Simulation summary

K2NaUCl6 (space group P21/c); HSE06; magnitude of the largest U magnetic moment within atomic spheres 2.72 μ_B
Sr5NbN5 (space group Pbcm); r2SCAN; m*_DOS (electrons) 0.42 m_0; electron effective density of states (Nc) at 300 K 6.9e+18 per cm³; energy difference between the first and second conduction bands 0.48 eV; hole effective mass m_h* 5.5 m_0; density-of-states mass m_d* for holes 9.2 m_0; effective density of states for holes at T = 300 K 7e+20 per cm³
C19H17NO2 (space group P-1, triclinic); r2SCAN+rVV10; first-neighbor distance r(C–H) 1.08 Å; first-neighbor distance r(C–O) 1.21 Å; minimum C–C interatomic distance 1.33 Å; first-neighbor distance r(C–N) 1.39 Å
Cd2K3O6Sb (space group C2/m, monoclinic), Cd vacancy (V_Cd); r2SCAN with HSE06 band edges; number of singly occupied orbitals in the -1 charge state 1; number of singly occupied orbitals in the -2 charge state 0.00